DFT results

Formula	Symmetry	Functional	Remark	Result
S<sub>3</sub>SeZr<sub>2</sub>	P-3m1	r²SCAN+D3(BJ)	-	volume of the conventional unit cell 282.0 Å³; number of formula units Z 2
I<sub>2</sub>Mg<sub>2</sub>Te	R-3m	HSE06+D3	-	volume of the conventional unit cell (hexagonal axes, Z = 3) 437.1 Å³
rock salt BaTe	-	PET-MAD-S 1.6 (machine-learned potential)	-	volume of the conventional unit cell (8 atoms) 349.4 Å³; volume per atom 43.67 Å³
CuGaS<sub>4</sub>Zn<sub>2</sub>	I-42m	DFT-PBEsol	-	unit cell volume (16 atoms) 299.7 Å³
Br<sub>2</sub>S<sub>2</sub>	Aea2	rev-vdW-DF2	-	unit cell volume 540.0 Å³; number of atoms in the cell 16
CGaZr<sub>2</sub>	R-3m	DFT-PBEsol	-	unit cell volume (hexagonal axes) 197.4 Å³; number of atoms in the cell 12; volume per atom 16.45 Å³
Ge<sub>8</sub>NiSn<sub>3</sub>Te<sub>12</sub>	P1	r²SCAN+rVV10	-	cell volume V (24 atoms) 674.2 Å³
As<sub>3</sub>Be<sub>2</sub>GePSn	P1	hybrid DFT (HSE06)	-	unit-cell volume 162.0 Å³; number of formula units Z 1
cubic antiperovskite BiCa<sub>3</sub>N	-	DFT (r2SCAN)	-	cell volume 116.6 Å³; number of formula units Z 1
O<sub>6</sub>Os<sub>2</sub>Rb beta-pyrochlore	-	optB88-vdW	-	cell volume (72 atoms) 1056 Å³; volume per atom 14.66 Å³
OSn	Pbca	r²SCAN+rVV10	-	volume of the conventional unit cell (16 atoms) 304.2 Å³
NaH	Fm-3m	MACE-MPA-0 (machine-learned potential)	-	volume of the conventional unit cell 114.9 Å³; number of atoms in the cell 8
B<sub>2</sub>Ba<sub>4</sub>N<sub>4</sub>O	Cmce	DFT (r2SCAN)	-	unit cell volume 844.8 Å³; number of atoms in the cell 44; volume per atom 19.20 Å³
LaRhBr	R-3m	r²SCAN+rVV10	-	unit cell volume (hexagonal axes) 511.7 Å³; number of formula units Z 6
Ir<sub>4</sub>NbTi	F-43m	DFT-PBEsol	-	volume of the unit cell 375.7 Å³; number of atoms in the cell 24; volume per atom 15.65 Å³
AsMn<sub>3</sub>	Cmcm	DFT (r2SCAN)	not the ground state	cell volume V (Z = 4) 252.5 Å³; volume per atom 15.78 Å³